Computed values

We ran r2SCAN+SOC on holes in Y6PdBr10 (#2) (remark: The undoped crystal's own electrons and holes change the coefficient by 10 μV/K or more up to 10¹⁹ per cm³ at 600 K and up to 10²⁰ at 900 K, and the second set's often at heavier doping and lower temperature too. Those values, of which some even have their sign reversed, hang on the gap, and on giving electrons and holes the same relaxation time. r2SCAN usually makes a gap too narrow. HSE06 gives these bands a gap of 0.72 eV) and found that its maximum PF/τ at room temperature is 7.2 ×10¹⁰ W/(m K² s), its maximum PF/τ at 600 K is 11 ×10¹⁰ W/(m K² s) and its maximum PF/τ at 900 K is 10 ×10¹⁰ W/(m K² s). When n-type conduction in Sr2ZnP2 (#36) is calculated with r2SCAN+SOC, the maximum PF/τ at room temperature is 6.7 ×10¹⁰ W/(m K² s), the maximum PF/τ at 600 K is 19 ×10¹⁰ W/(m K² s) and the maximum PF/τ at 900 K is 34 ×10¹⁰ W/(m K² s).